Computed values

| formula | space group | case | method | remark | result |
|---|---|---|---|---|---|
| (10$\bar{1}$)-oriented Mg$_3$Ni$_3$MnO$_8$ surface | #12 | slab: large | the study of adsorption in HSE06 (starting from r2SCAN's structures) | - | adsorption energy E$_{ads}$ of OH calculated with the HSE06 hybrid functional -0.44 eV |
| CaIn$_4$Sn | #63 | - | DFT-r2SCAN | - | absorptive part of the interband relative permittivity at 0.5 eV 158; absorptive part of the interband relative permittivity at 0.75 eV 116; absorptive part of the interband relative permittivity at 1 eV 79; absorptive part of the interband relative permittivity at 1.25 eV 53; absorptive part of the interband relative permittivity at 1.5 eV 33; absorptive part of the interband relative permittivity at 2 eV 17 |
| Pb2HfS4 | Pbam | - | G₀W₀@r2SCAN (with r2SCAN's spin-orbit coupling added) | - | calculated G0W0+SOC direct band gap 1.82 eV; calculated offset of the smallest direct gap above the band gap in G0W0 with SOC 0.00 eV |
| K$_2$PuO$_4$(O$_2$) | #12 | - | r2SCAN shifted to the HSE06 gap | - | principal index of refraction at λ = 589 nm with vibration direction 26° from c 1.66; refractive index along the b axis at 589 nm 1.85; principal refractive index at 589 nm (15° from a) 1.91 |
| Rb2UO2I4 | C2/m | - | r2SCAN+rVV10 | - | conduction-band density-of-states effective mass 34 m_e; effective density of states in the conduction band at 300 K 5e+21 cm⁻³; energy separation to the next conduction band 0.02 eV; hole mass 1.3 m_e; hole density-of-states effective mass 2.6 m_e; effective density of states for holes at T = 300 K 1e+20 cm⁻³ |
| RbCdSnBr$_6$ | #163 | - | r2SCAN+rVV10 | - | net magnetization 0.00 μ_B/atom |
| MgSnO$_3$ (magnesium metastannate) | #63 | - | MACE-MPA-0+D3(BJ) (machine-learned potential) | - | atomic volume 10.9 Å3/atom |
| Cu$_2$HgSiTe$_2$Se$_2$ | #5 | vacant Te site, in the growth that favours it most | r2SCAN+rVV10 with HSE06 band edges | - | charge-state +2 formation energy (E$_F$ at the VB maximum) 1.93 eV; charge-state +1 formation energy (E$_F$ at the VB maximum) 2.43 eV; charge-state 0 formation energy (E$_F$ at the VB maximum) 1.47 eV; charge-state -1 formation energy (E$_F$ at the VB maximum) 1.97 eV; charge-state -2 formation energy (E$_F$ at the VB maximum) 2.94 eV |
| Ag2ZnSnS4 | I-42m | - | DFT-HSE06 | - | HSE06 lattice thermal conductivity in the a direction at 300 K from the phonon BTE 2.30 W/(m·K); b-axis lattice thermal conductivity at 300 K (HSE06, phonon BTE) 2.30 W/(m·K); c-axis κ$_l$ at T = 300 K obtained by solving the BTE at the HSE06 level 1.73 W/(m·K); phonon mean free path at 50% cumulative lattice thermal conductivity at 300 K (BTE, HSE06) 26.2 nm; mean phonon thermal conductivity κ$_{ph}$ at 300 K for isotopically pure material (Boltzmann transport, HSE06) 2.13 W/(m·K); four-phonon scattering fraction for heat-carrying phonons at 300 K (BTE, HSE06) 28.5 % |
| MnSiO3 | P21/c | - | Boltzmann equation in r2SCAN+U | without scattering by spins | κ$_L$,max/κ$_L$,min at 300 K from the r²SCAN+U phonon BTE 2.15; lattice thermal conductivity κ$_l$ along the lowest-conductivity direction, calculated with r²SCAN+U at 300 K 2.69 W/(m·K); average lattice thermal conductivity at 300 K from the Boltzmann transport equation with r2SCAN+U 3.76 W/(m·K) |
| Pb$_3$Zn$_3$S$_2$Se$_4$ | #164 | - | HLE16 | - | conduction-band effective mass 0.25 m_e |
| (041)-oriented Mg$_2$Pd$_5$Al surface | #55 | - | DFT-r2SCAN | - | surface energy per unit area 1.52 J/m^2 |
| Ag$_5$CuAu | #10 | - | EAM (force field) | - | atomic volume 16.4 Å3/atom |
| TaNb | #67 | - | DFT-HSE06 | - | K$_0$ 195 GPa |
| TiF$_3$ (titanium trifluoride) | #65 | - | r2SCAN+U | - | nearest-neighbour Ti–F distance 1.97 Å |
| (010)-oriented Zn$_2$SnSiN$_4$ surface | #31 | - | r2SCAN+rVV10 | - | surface ionisation energy 5.43 eV |